r2SCAN with HSE06 band edges gives H in an interstitial position (H_i) in YAgMgF6 (space group P42nm) (in the growth limit that most favours this defect) a midgap formation energy of 2.15 eV.
r²SCAN gives RuCuZnGa (space group F-43m) a calculated VBM–CBM gap of 0.00 eV.
r²SCAN gives orthorhombic calcium tin oxide (temp. 600 K) a κph of 3.5 W m-1 K-1, a lattice thermal conductivity κ_pure of isotopically pure material of 3.5 W m-1 K-1, a lattice thermal conductivity of a polycrystal with 100 nm grains of 2.9 W m-1 K-1, a phononic thermal diffusivity of 1.1 mm²/s, a CV of 3.13 MJ/(m³ K) and a mode-heat-capacity-weighted average anharmonic linewidth as a percentage of frequency of 4.8.
PBEsol predicts that Hf substituting for La (HfLa) (site 3 of 5) in ordered La3In0.75Ga0.25 (space group P4/mmm) (substituted fraction x = 1/24) has a DOS near EF (about ±0.4 eV) of 1.166 states/eV per atom.
r²SCAN gives Cu4Zn3Ga2 (space group R-3m) an unscreened plasma frequency of 7.85 eV, an RMS Fermi velocity of 11.4 ×10⁵ m/s, a product of resistivity and mean free path of 9.30 ×10⁻¹⁶ Ω m², a smallest principal plasma frequency of 7.40 eV, a Drude plasma energy (maximum over directions) of 8.07 eV and a ρλ product along the best axis of 8.98 ×10⁻¹⁶ Ω m².
PBEsol predicts that NbW3Mo8 (space group Cmmm) has an enthalpy of formation of -0.03 eV/atom.
HSE06 gives Pb2BrCl3 (space group C2/m) a calculated VBM–CBM gap of 3.92 eV.
r2SCAN+rVV10 gives uranyl difluoride (space group R-3m) an enthalpy of formation of -3.47 eV/atom. Measurements on UO2F2 (R-3m) find a formation enthalpy of -391.3 kcal/mol (298 K).
PET-OMAD-S (machine-learned potential) predicts that Zn3Se2Te (space group Cc) has a mean atomic volume of 24.1 Å^3/atom.
TASK gives CaZnSn2As4 (space group I-4) a calculated VBM–CBM gap of 1.03 eV.
r2SCAN+U+rVV10 shifted to the HSE06 gap predicts that (H3O)2LiTiF6 (space group C2/m) has a n (λ = 589 nm, E at 51° to c) of 1.42, a refractive index along the b axis at 589 nm of 1.45 and an index of refraction at 589 nm along a principal axis tilted 28° from a of 1.47.
G0W0@r2SCAN predicts that Tl5SrTiNbSe8 (space group P21) (start: r²SCAN) has a minimum direct G0W0 band gap (r2SCAN starting point) of 2.72 eV and a difference between the direct and fundamental band gaps (G0W0 from r2SCAN) of 0.00 eV.
WC predicts that NaZn2GaO4 (space group I-42m) has a hole effective mass (harmonic mean over directions) of 0.669 m_e, a modulus of rigidity (Hill average) of 27.84 GPa, an isotropic Young's modulus in the Voigt–Reuss–Hill (VRH) scheme of 76.69 GPa, an elastic stiffness c11 of 174.9 GPa, an elastic stiffness c12 of 94.40 GPa and an elastic stiffness c13 of 108.2 GPa.
r2SCAN+rVV10 predicts that the MoP(10-11) (P-6m2)/KBiS2(10-14) (R-3m) interface (remark: this method failed a lab check: work of separation) has a work of separation W_sep of 1.43 J m⁻².
r²SCAN predicts that τ-manganese aluminum (space group P4/mmm) has a mean atomic volume of 13.9 Å^3/atom.
r²SCAN predicts that Rb3Sc2CrS6 (space group C2/m) has a net spin moment of 0.25 μ_B/atom.